Simulation summary

## hexagonal Ba3Te2O9 (space group P63/mmc)
BSE on r²SCAN results
linear dichroism in O K-edge XAS: 1.42 Mb
Bethe-Salpeter exciton binding energy Eb of the first O 1s absorption peak: 1.9 eV